First-principles data

According to r2SCAN, BP3N6 (P1) has a volume of the unit cell of 99.40 Å³, a number of formula units Z of 1 and a volume per atom of 9.940 Å³. At the r2SCAN level, GaAgSi$_{3}$H$_{2}$Cl$_{3}$ (P$\bar{1}$, triclinic) shows a volume of the unit cell of 421.2 Å³ and a number of formula units Z of 2. According to r2SCAN+rVV10, AuBaI$_{6}$ (P$\bar{1}$, triclinic) has a unit cell volume of 323.4 Å³, a number of atoms in the cell of 8 and a volume per atom of 40.43 Å³. At the r2SCAN level, Fe$_{2}$MgB$_{4}$ (Immm, orthorhombic) shows a unit cell volume of 118.7 Å³ and a number of atoms in the cell of 14. At the PET-OMAD-S (machine-learned potential) level, Hf$_{2}$CN (P$\bar{3}$m1, trigonal) shows a cell volume (Z = 1) of 47.43 Å³. At the PET-OMat-S+D3(BJ) (machine-learned potential) level, In3GaSe4 (P3m1) shows a conventional cell volume of 224.6 Å³ and a number of formula units Z of 1. At the r2SCAN level, NaAg2US4 (I-4m2) shows a cell volume (Z = 2) of 330.6 Å³. According to optB88-vdW, Cu$_{4}$TaMg (F$\bar{4}$3m, cubic) has a volume of the conventional unit cell of 333.8 Å³ and a number of formula units Z of 4.